Q: What does r²SCAN give for Ga₄Cu₃PdCa₂ (space group P4̄m2)?
A: The V_zz at the Ca nucleus is 0.64 ×10²¹ V/m², the quadrupole asymmetry parameter for calcium is 0.03, the abs(C_Q) for Ca is 0.631 MHz, the highest Ca NQR frequency is 0.135 MHz, the V_zz at the Pd nucleus is 1.06 ×10²¹ V/m² and the quadrupole asymmetry parameter for palladium is 0.00.